Calculated properties

r²SCAN+rVV10 predicts that orthorhombic cesium dihydrogen arsenate has a calculated minimum direct energy gap of 4.86 eV.
a learned potential, harmonic, on a structure that the potential relaxed and DFT didn't predicts that tetragonal BiCa6AsN2 in P4/mmm has a lowest Γ-point optical phonon frequency from a machine-learned potential (negative if imaginary) of 38 cm-1, a ML-potential frequency of the top Gamma-point phonon excluding the LO shift of 432 cm-1, a phonon ω_min over cell-doubling q (ML potential, < 0 if imaginary) of 4 cm-1, a largest imaginary phonon frequency from a machine-learning potential (given as negative, 0 if none) of 0 cm-1, a MLIP maximum phonon frequency of 495 cm-1 and an average vibrational frequency calculated with a machine-learned force field of 212 cm-1.
DFT (PBE) gives monoclinic Li2TiO3 (lithium metatitanate) in C2/c a ρ_calc of 2.86 g/cm³, a formation energy ΔEcp relative to the most competing phases of -53 meV/atom and a cohesive energy Ec of 5.63 eV atom⁻¹. In experiments on Li2TiO3 (β, C2/c), the density is 3.413 g/cm³ (ceramic, biphasic sample, nominal 20 mol% Li2TiO3 in Li4SiO4, XRD Rietveld refinement).
r²SCAN+rVV10 predicts that tetragonal PbBiO2I (lead bismuth oxyiodide) in I4mm has a magnetization M of 0.0 μB per atom.